Calculated properties

r²SCAN+rVV10 run on Zr₄TiTe₈ [C2/m] finished: cell volume = 734.2 Å³, number of atoms in the cell = 26
r²SCAN run on Ti₄TaOs [C2/m] finished: volume of the unit cell (12 atoms) = 196.2 Å³, volume per atom = 16.35 Å³
r²SCAN+SOC run on LaAuInGa₂ [C2] finished: cell volume V (10 atoms) = 220.6 Å³
PBEsol run on SrZrP₂O₈ [C2/m] finished: volume of the unit cell (Z = 2) = 334.6 Å³, volume per atom = 13.94 Å³
PET-OMAD-S (machine-learned potential) run on rhombohedral Bi [R-3m] finished: unit cell volume (hexagonal axes) = 206.5 Å³, number of atoms in the cell = 6
r²SCAN+SOC run on HfZrTi2Si4 [Pm] finished: unit cell volume (8 atoms) = 128.2 Å³, volume per atom = 16.02 Å³
r²SCAN run on Zn₂SnSiAs₄ [I-42m] finished: unit cell volume (16 atoms) = 371.7 Å³, volume per atom = 23.23 Å³
PBEsol run on Fe₂RhMn₃Ni₂ [R3m] (remark: doubtful) finished: unit cell volume (hexagonal axes, 24 atoms) = 260.7 Å³
r²SCAN run on NbPt₂ [Fd-3m] finished: unit-cell volume = 396.6 Å³, number of atoms in the cell = 24, volume per atom = 16.53 Å³
r²SCAN run on YGa₃ [P6₃/mmc] finished: unit-cell volume (8 atoms) = 153.4 Å³
HSE06 run on IrNi₂GaB [P4/mmm] finished: cell volume V (Z = 1) = 58.52 Å³
SevenNet-0 (machine-learned potential) run on Co2NiSi6 [P-3m1] finished: unit cell volume = 117.1 Å³, number of formula units Z = 1
PET-OMAD-S+D3(BJ) (machine-learned potential) run on Au₄Se₄Br₃Cl [P1] finished: unit cell volume = 295.5 Å³, number of formula units Z = 1, volume per atom = 24.63 Å³
PBEsol run on MnFeNiGa [F-43m] finished: unit cell volume (16 atoms) = 182.0 Å³
PBE+D3(BJ) run on GaTe (gallium telluride) [P6₃mc] finished: cell volume (16 atoms) = 479.2 Å³
HSE06 run on Sc₂SeTe [R3m] finished: conventional cell volume (hexagonal axes) = 273.8 Å³, number of formula units Z = 3, volume per atom = 22.82 Å³
PET-OMat-S (machine-learned potential) run on AlAsO₄ (aluminum arsenate) [P-42₁m] finished: conventional cell volume (12 atoms) = 112.7 Å³, volume per atom = 9.395 Å³
AM05 run on LaV₂Al₂₀ [Fd-3m] finished: conventional cell volume = 3030 Å³, number of atoms in the cell = 184, volume per atom = 16.47 Å³
PBE run on Ge₄SnSiN₈ [I-4] finished: cell volume V = 336.0 Å³, number of atoms in the cell = 28
r²SCAN run on Mg₄Co₂TiO₈ [I4/mmm] finished: conventional cell volume (30 atoms) = 300.0 Å³, volume per atom = 10.00 Å³
HSE06 run on La₄Pt₂Cu₃Ag₃ [Fmm2] (remark: doubtful: it relaxed to a cell whose proportions differ from the given one's by over 8%) finished: unit-cell volume = 1111 Å³, number of formula units Z = 4
r²SCAN run on CaMg6ZrB4 [P3m1] finished: unit cell volume = 202.9 Å³, number of formula units Z = 1
r²SCAN+rVV10 run on Na2DySbTe4 [P2/m] finished: unit-cell volume (8 atoms) = 248.7 Å³, volume per atom = 31.09 Å³
HSE06 run on Ca₂ZnNSb [P4/mmm] finished: cell volume V = 100.7 Å³, number of formula units Z = 1